DFT results

compound & symmetry & theory & electronic heat capacity coefficient γ [mJ/(mol K²)] \\
\hline
Co$_{3}$Cu & P6$_{3}$/mmc & PBEsol+DMFT & 141.20 \\